Crystal & Symmetry & Theory & Powder SHG coefficient [pm/V] & Maximum second-order NLO coefficient d for co-polarized fundamental and SH waves [pm/V] & Miller's delta [pm/V] \\
\hline
Bi$_{6}$TiV$_{2}$O$_{16}$ & C2, no. 5 & r2SCAN & 2.45 & 4.00 & 0.028 \\